DFT results

compound; space group; method; result
Ni3Ho2Ge2; Pmma, no. 51; PBE; volume of the unit cell (14 atoms) 239.7 Å³
Lu4CS2; Cmmm; HSE03; volume of the unit cell (14 atoms) 291.2 Å³
InZn3Ca4; I4/mmm, no. 139; r2SCAN+D3(BJ)-ATM; "volume of the unit cell 399.4 Å³; number of atoms in the cell 16; volume per atom 24.96 Å³"
1T-HfS2; P-3m1, no. 164; r2SCAN+D3(BJ); "volume of the unit cell 66.54 Å³; number of atoms in the cell 3"
GaAlIn2P3As; Pmm2, no. 25; r²SCAN; "volume of the unit cell 188.3 Å³; number of formula units Z 1"
Cs8Au3Br4F; R-3m; r2SCAN+rVV10; "volume of the unit cell (hexagonal axes) 2094 Å³; number of atoms in the cell 48; volume per atom 43.63 Å³"
CuGdO2; R-3m, no. 166; r2SCAN+U; "volume of the unit cell (hexagonal axes, 12 atoms) 192.6 Å³; volume per atom 16.05 Å³"
AlIn2GaN4; Cmmm, no. 65; SevenNet-0 (machine-learned potential); volume of the unit cell (16 atoms) 185.1 Å³
Pt2Ge; P6_3/mmc, no. 194; WC; volume of the unit cell (6 atoms) 92.47 Å³
PtHg2; P4/mmm; MS2; "volume of the unit cell 64.98 Å³; number of formula units Z 1; volume per atom 21.66 Å³"
SrCaAl2; Amm2; HSE06; "volume of the unit cell 242.6 Å³; number of formula units Z 2; volume per atom 30.33 Å³"
Si3GeO8; C2/m, no. 12; PBE; "volume of the unit cell 204.6 Å³; number of atoms in the cell 24"
CeNiH4; P21/m; r²SCAN; volume of the unit cell (Z = 4) 222.2 Å³
V2Se3; Cm, no. 8; MACE-MPA-0 (machine-learned potential); "volume of the unit cell 406.5 Å³; number of formula units Z 4"
La2YScO6; P-6m2; MACE-MPA-0+D3(BJ) (machine-learned potential); "volume of the unit cell 196.7 Å³; number of formula units Z 1"
AgLuMg2; F-43m, no. 216; optB86b-vdW; "volume of the unit cell 337.2 Å³; number of atoms in the cell 16; volume per atom 21.07 Å³"
CdBe3Se2Te2; R3m, no. 160; r²SCAN; "volume of the unit cell (hexagonal axes, Z = 3) 544.3 Å³; volume per atom 22.68 Å³"
IrAsTe; P2_13, no. 198; HSE06; "volume of the unit cell 234.6 Å³; number of formula units Z 4"
CuNi6Ru; P4/mmm, no. 123; r2SCAN+rVV10; "volume of the unit cell 88.20 Å³; number of formula units Z 1"
Al3B5Sb8; P3m1, no. 156; PBE+D3(BJ); "volume of the unit cell (16 atoms) 317.6 Å³; volume per atom 19.85 Å³"
Li; Im-3m, no. 229; AM05; volume of the unit cell (2 atoms) 41.43 Å³
ZrSi2N4; Cc, no. 9; PBE; "volume of the unit cell (Z = 4) 307.6 Å³; volume per atom 10.98 Å³"
Al2Li2GeO6; C2/m, no. 12; SevenNet-l3i5 (machine-learned potential); "volume of the unit cell 206.7 Å³; number of atoms in the cell 22"
GeTiO4; P-3m1, no. 164; SevenNet-0 (machine-learned potential); volume of the unit cell (Z = 4) 553.3 Å³